Calculated properties

tetragonal B₂AsBi in P-4m2 | DFT (PBEsol) | lowest zone-center optical phonon frequency (negative if imaginary) 126.3 1/cm | Tr(κ_L)/3 at 300 K 141.5 W/m-K | 300 K lattice thermal conductivity (LTC) transverse to the c axis 170.9 W/m-K | κ_L,c(300 K) 82.89 W/m-K | mean κ_lat of the monoisotopic crystal at T = 300 K 145.6 W/m-K
KF in Fm-3m, +3% biaxial strain in the (001) plane | DFT (PBEsol) | lowest zone-center optical phonon frequency (negative if imaginary) 138.0 1/cm
Mo2TaC2N in P-3m1 | DFT (PBEsol) | lowest zone-center optical phonon frequency (negative if imaginary) 94.72 1/cm
hexagonal close-packed rhenium, under biaxial strain of +1.2% in the (0001) plane | DFT (PBE) | lowest zone-center optical phonon frequency (negative if imaginary) 95.10 1/cm